SevenNet-l3i5 (machine-learned potential) predicts that intermetallic Hf3TiZn4 (Im-3m, No. 229) (remark: doubtful: the cell and its end members may not have kept one structure) has an energy of mixing from TiZn and HfZn in the P4/mmm structure of 15.65 meV/atom.